zinc-blende HgSe [F-43m]; DFT-LDA; cell volume (8 atoms) 224.1 Å³; volume per atom 28.01 Å³